Computed values

According to DFT (r2SCAN), BaCl2 (space group P4/nmm, tetragonal) has a net magnetic moment of 0.00 μB per atom.